Calculated properties

- Hf3Ti2Pt3 (P63/mcm, hexagonal): r2SCAN sizes of spin moments (with spin-orbit coupling, Ti) 0.32 μB